Calculated properties

Formula	Symmetry	System	Method	Remark	Result	measured
Ag (110) (Fm-3m) on top of Ti₂Se (100) (Pnnm)	-	-	r2SCAN+rVV10	-	separation work 2.08 J/m²; smallest cross-interface atomic separation 2.55 Å; work function of Ag minus that of Ti₂Se 0.369 eV	-
YAgBi₂₂Al₈O₄₈	#6	-	r2SCANh	-	cell volume per atom 14.9 Å3/atom	-
ordered Ta₀.₉₃₇₅Nb₀.₀₆₂₅	#65	-	r²SCAN	-	average Bader volume of Ta 18.1 Å³; average Bader volume of Nb 16.9 Å³	-
Y2Zn3Sn	Fmmm	119Sn Mössbauer spectrum	r²SCAN	-	Sn isomer shift δ (vs. CaSnO₃ or SnO₂) 1.71 mm/s; nuclear quadrupole splitting of Sn -0.18 mm/s; EFG tensor eigenvalue Vzz for Sn 2.14 ×10²¹ V/m²; η of the EFG at Sn 0.23	-
MnSb2F12	P-1	-	r2SCAN+U+rVV10 shifted to the HSE06 gap	-	n∞ 1.49; high-frequency dielectric constant 2.23; refractive index at 589 nm 1.50; long-wavelength birefringence 0.006; 589 nm birefringence 0.007; Abbe coefficient 62	-
Sc₄AgInAl₂	#166	-	r²SCAN	-	interband contribution to ε2 at 3 eV 13; interband contribution to ε2 at 5 eV 7.2	-
potassium metatitanate	#63	at 300 K	r²SCAN	-	κL along a 1.2 W/(m K); LTC along the b-axis 1.5 W/(m K); c-axis phonon thermal conductivity kph 4.6 W/(m K)	-
Al₅O₃N₃	#25	-	r²SCAN	-	formation energy relative to the convex hull 117 meV/atom; atomisation energy per atom 5.99 eV atom⁻¹; crystal density 3.01 g/cm^3	-
RbLi(NO3)2	Pc	start: r²SCAN	derived from DFT (r2SCAN)	-	starting DFT (r2SCAN) gap for G0W0 3.84 eV	-
silver chloride	#194	-	r²SCAN	-	bulk modulus K 51 GPa	AgCl (Fm-3m): bulk modulus 44.1 GPa
NaLaSn₂(P₂S₆)₂	#1	-	at 0 K, r2SCAN	-	max. clamped EO coefficient rij 23.58 pm/V; clamped (n³r)_max 364.2 pm/V; maximum clamped n³r/ε (ε along the applied field) 14.08 pm/V	-
Hf₃SiO₈	#121	-	HSE06+BSE	-	binding energy of the lowest zero-momentum exciton 0.950 eV; lowest bright exciton energy 5.972 eV; n(589 nm) with excitonic effects 2.052	-
Sr₂Au₄Zn₃Bi	#115	-	r²SCAN	-	average Sr Bader charge 1.47 e; average Au Bader charge -0.96 e; average Zn Bader charge 0.29 e; average Bi Bader charge 0.01 e	-
SrCu(CO₃)₂	#2	-	r2SCAN+U	-	TC 3.1 K; mean-field critical temperature 8.7 K; TCW 8.7 K; magnon energy bandwidth 9.0 meV; Dsw 4.7 meV Å²; exchange stiffness A 0.02 pJ/m	-
PtN₂O₂	#166	-	DFT-LDA	doubtful	hole conductivity effective mass (directional harmonic mean) 4.217 mₑ	-
ordered Mg₀.₇₅Zn₀.₂₅O	#215	F-on-O substitution	r2SCAN with HSE06 band edges	further charges may be stable	N_unpaired (q = +1) 0.00; N_unpaired (q = 0) 1	-